Computed values

## Sb2Se5 in C2/m
rev-vdW-DF2 results
remark: doubtful
unit cell volume (14 atoms): 430.3 Å³
volume per atom: 30.73 Å³

## CaZnO2 in Cmcm
MACE-MPA-0 (machine-learned potential) results
unit cell volume: 206.4 Å³
number of atoms in the cell: 16
volume per atom: 12.90 Å³

## KRbCrH5 in Pmmm
PET-OMat-S (machine-learned potential) results
remark: not the ground state
unit cell volume (Z = 1): 138.5 Å³
volume per atom: 17.32 Å³

## ordered In0.25Sc0.75N in Imm2
PET-MAD-S 1.6 (machine-learned potential) results
volume of the unit cell (16 atoms): 218.4 Å³
volume per atom: 13.65 Å³